Calculated properties

At the r2SCAN level, Ba2Sr7Ca2 in C2/m shows a mean atomic volume of 57 Å^3/atom.